| Compound | Symmetry | Theory | Result |
|---|---|---|---|
| HgGdSbO | #129 | DFT (r2SCAN) | hull distance 181 meV per atom; cohesive energy 4.09 eV per atom; DOS(EF) 0.18 per eV per atom; γ_bare 1.68 mJ/(mol K²); ρ 9.42 g/cm³; formation energy per atom including spin-orbit coupling -1.644 eV per atom |
| intermetallic TaNb₄Pt | #11 | DFT (r2SCAN) | hull distance 92 meV per atom; cohesive energy 6.80 eV per atom; DOS(EF) 0.80 per eV per atom; γ_bare 11.34 mJ/(mol K²); ρ 11.93 g/cm³; formation energy per atom including spin-orbit coupling -0.243 eV per atom |
| Ti2Ni9Pt | P4/mmm | DFT (r2SCAN) | hull distance 82 meV per atom; cohesive energy 5.04 eV per atom; DOS(EF) 0.84 per eV per atom; γ_bare 23.8 mJ/(mol K²); ρ 9.83 g/cm³; formation energy per atom including spin-orbit coupling -0.297 eV per atom |
| Rh4AgIn5 | P4/mmm | DFT (r2SCAN) | hull distance 58 meV per atom; cohesive energy 4.06 eV per atom; DOS(EF) 0.36 per eV per atom; γ_bare 8.6 mJ/(mol K²); ρ 10.6 g/cm³ |
| intermetallic Mg₃Ir₂PdIn₃ | #189 | DFT (r2SCAN) | hull distance 79 meV per atom; cohesive energy 3.79 eV per atom; DOS(EF) 0.36 per eV per atom; γ_bare 7.65 mJ/(mol K²); ρ 9.33 g/cm³; formation energy per atom including spin-orbit coupling -0.372 eV per atom |
| ordered W₀.₅Mo₀.₅Pt₂ | #123 | DFT (r2SCAN) | hull distance 44 meV per atom; cohesive energy 6.38 eV per atom; DOS(EF) 0.63 per eV per atom; γ_bare 4.44 mJ/(mol K²); ρ 19.21 g/cm³; formation energy per atom including spin-orbit coupling -0.305 eV per atom |
| Mg4Zn2In5 | P2/m | DFT (r2SCAN) | hull distance 33 meV per atom; cohesive energy 2.07 eV per atom; DOS(EF) 0.35 per eV per atom; γ_bare 9.2 mJ/(mol K²); ρ 5.61 g/cm³ |
| intermetallic MgRhCuSn | #216 | DFT (r2SCAN) | hull distance 89 meV per atom; cohesive energy 3.90 eV per atom; DOS(EF) 0.39 per eV per atom; γ_bare 3.64 mJ/(mol K²); ρ 8.19 g/cm³; formation energy per atom including spin-orbit coupling -0.318 eV per atom |
| HfZr₂TiN₄ (hafnium zirconium titanium nitride) | #10 | DFT (r2SCAN) | hull distance 60 meV per atom; cohesive energy 7.10 eV per atom; DOS(EF) 0.35 per eV per atom; γ_bare 6.64 mJ/(mol K²); ρ 8.51 g/cm³; formation energy per atom including spin-orbit coupling -1.897 eV per atom |
| Hg₂PaF₆ (mercury protactinium fluoride) | #162 | DFT (r2SCAN) | hull distance 38 meV per atom; cohesive energy 4.35 eV per atom; DOS(EF) 0.07 per eV per atom; γ_bare 1.53 mJ/(mol K²); ρ 7.70 g/cm³; formation energy per atom including spin-orbit coupling -2.959 eV per atom |
| intermetallic Ba₅Mg₂Zn | #55 | DFT (r2SCAN) | hull distance 44 meV per atom; cohesive energy 1.93 eV per atom; DOS(EF) 0.96 per eV per atom; γ_bare 18.00 mJ/(mol K²); ρ 3.72 g/cm³ |
| Ge₂SbS₃ | #11 | r2SCAN+rVV10 | hull distance 120 meV per atom; cohesive energy 3.54 eV per atom; DOS(EF) 0.21 per eV per atom; γ_bare 3.00 mJ/(mol K²); ρ 4.27 g/cm³; formation energy per atom including spin-orbit coupling -0.177 eV per atom |
| Zr₂ZnP (zirconium zinc phosphide) | #38 | DFT (r2SCAN) | hull distance 68 meV per atom; cohesive energy 5.00 eV per atom; DOS(EF) 0.55 per eV per atom; γ_bare 5.20 mJ/(mol K²); ρ 6.57 g/cm³ |
| intermetallic PdCuAu₆ | #123 | DFT (r2SCAN) | hull distance 9 meV per atom; cohesive energy 3.62 eV per atom; DOS(EF) 0.28 per eV per atom; γ_bare 5.36 mJ/(mol K²); ρ 17.03 g/cm³; formation energy per atom including spin-orbit coupling -0.066 eV per atom |
| intermetallic Mg₆PtGa | #139 | DFT (r2SCAN) | hull distance 99 meV per atom; cohesive energy 2.62 eV per atom; DOS(EF) 0.30 per eV per atom; γ_bare 5.60 mJ/(mol K²); ρ 4.42 g/cm³; formation energy per atom including spin-orbit coupling -0.262 eV per atom |
| CrV₃Se₆ (chromium vanadium selenide) | #146 | DFT (r2SCAN) | hull distance 53 meV per atom; cohesive energy 4.18 eV per atom; DOS(EF) 0.69 per eV per atom; γ_bare 16.2 mJ/(mol K²); ρ 5.60 g/cm³ |